Simulation summary

1. LiCaGdS3 in C2/m: DFT (r2SCAN) unit-cell volume 517.9 Å³, number of formula units Z 4
2. B2 MgLi: PBE+D4 unit-cell volume (2 atoms) 39.87 Å³